Computed values

Within HSE06+SOC, holes in monoclinic ScAlO3 (P2_1/m) is found to have a Seebeck coefficient at 900 K and a carrier concentration of 1e+18 cm⁻³ of 867 uV/K, a Seebeck coefficient at 900 K and a carrier concentration of 1e+19 cm⁻³ of 669 uV/K, a Seebeck coefficient at 900 K and a carrier concentration of 1e+20 cm⁻³ of 471 uV/K and a Seebeck coefficient at 900 K and a carrier concentration of 1e+21 cm⁻³ of 274 uV/K.

Within PET-OMAD-S (machine-learned potential), rhombohedral Pd3TeS2 (R32) is found to have a volume per atom of 18 Å³/atom.

Within r²SCAN+rVV10, amorphous 70.1HfO2-29.9Sc2O3 (mol%) (remark: a learned potential made the glass) is found to have a k_min(300 K) in the Cahill-Pohl model of 1.0 W/m-K, a high-temperature amorphous limit of thermal conductivity (Cahill–Pohl) of 1.2 W/m-K, a longitudinal speed of sound of 5.49 km/s and a transverse speed of sound of 2.91 km/s.

tetragonal YbHfIr2 (P4/mmm) was studied in r²SCAN, where its volume per atom equals 18 Å³/atom.

CsVO2(SO4) (Pbcm) was studied in r²SCAN, where its electron band mass equals 4.50 m_e.

Within r²SCAN, tetragonal MoPd14Cu (P4/mmm) is found to have a DOS at EF of 0.96 per eV per atom.

Within r²SCAN+U, monoclinic Na2CdNiF6 (P2_1/c) is found to have an E_hull of 20 meV/atom and a crystal density of 4.39 g cm⁻³.

tetragonal CdAlInS4 (I-4) was studied in PET-OMat-S (machine-learned potential), where its volume per atom equals 26 Å³/atom.

Within r²SCAN+rVV10 shifted to the HSE06 gap, monoclinic C14H15N3 (Cc) is found to have an optical absorption edge at 1 μm⁻¹ (direct transitions only) of 4.42 eV, a calculated excess of the optical onset over the energy gap of 0.05 eV, an optical absorption edge at 10 μm⁻¹ (direct transitions only) of 4.46 eV, a direct-transition absorption coefficient α(589 nm) of 0.00 per μm and an ideal PCE at 0.5 μm absorber thickness (direct transitions only) of 0.0 %.

The (100) surface of Ta8Ru (I4/mmm) (9.7 Å film) was studied in HISS, where its average DOS within approximately ±0.2 eV of the Fermi level equals 0.545 states/eV per atom.

cubic Sc12Ni6Al (Im-3) was studied in r²SCAN, where its bulk modulus B0 equals 82 GPa.

Within HSE06+SOC, holes in rhombohedral GaAlO3 (R32) is found to have a Seebeck coefficient at 300 K and a carrier concentration of 1e+18 cm⁻³ of 730 uV/K, a Seebeck coefficient at 300 K and a carrier concentration of 1e+19 cm⁻³ of 532 uV/K, a Seebeck coefficient at 300 K and a carrier concentration of 1e+20 cm⁻³ of 336 uV/K and a Seebeck coefficient at 300 K and a carrier concentration of 1e+21 cm⁻³ of 156 uV/K.

triclinic Cu3Nb2O8 (P-1) was studied in r²SCAN, where its E_form equals -1.8 eV per atom.

Within r²SCAN, cubic NaAsF6 (Fm-3m) is found to have a ΔE(VB1–VB2) of 0.00 eV.

Ni3Ga (Pm-3m) was studied in PET-OMat-S (machine-learned potential), where its max. Γ phonon freq. (computed cell) equals 283.2 1/cm.

wurtzite InSb (P63mc) (+1.5% shear strain between [0001] and [1-100]) was studied in r²SCAN, where its minimum optical phonon frequency ω_min at the Γ point (imaginary modes negative) equals 31.38 1/cm.

P2_1/c Ba2TiO4(010) covered by P-3m1 Ta2C(10-10) was studied in r²SCAN+rVV10 with HSE06 band edges (remark: this method failed a lab check: a barrier's change between two metals on one substrate), where its φBn equals 1.11 eV and its φBp equals 4.66 eV.

rhombohedral Ta2NiAl3 (R-3m) was studied in r²SCAN, where its c-axis resistivity–mean free path product equals 14.71 10⁻¹⁶ Ω m².

Within r²SCAN+rVV10 with HSE06 band edges, Li_Mg in tetragonal MgHgZn2Se4 (I-42m) (in the growth limit that most favours this defect) is found to have a ΔHf (EF = E_VBM + Eg/2) of 0.13 eV.

Within r²SCAN+rVV10 shifted to the HSE06 gap, triclinic Eu(H2PO4)2·H2O (P-1) is found to have a calculated excess of the optical onset over the energy gap of 2.11 eV, an optical absorption edge at 10 μm⁻¹ (direct transitions only) of 10.35 eV, a direct-transition absorption coefficient α(589 nm) of 0.00 per μm and an ideal PCE at 0.5 μm absorber thickness (direct transitions only) of 1.6 %.

a P4/mmm TiAl(001)/Fm-3m CrN(100) stack was studied in r²SCAN+rVV10, where its shortest nearest-neighbour distance across the interface equals 2.03 Å and its interfacial dipole energy equals 1.06 eV.

Within PBEsol, trigonal In4Sb3As (P3m1) (remark: without LO-TO splitting) is found to have an ω_max(Γ) of 203 1/cm.

orthorhombic Y2In (Cmcm) was studied in r²SCAN, where its minimum yttrium–indium bond distance d_min equals 3.17 Å.

Within HSE06, rhombohedral PbGe3Te4 (R3m) is found to have a calculated minimum direct band gap of 1.03 eV.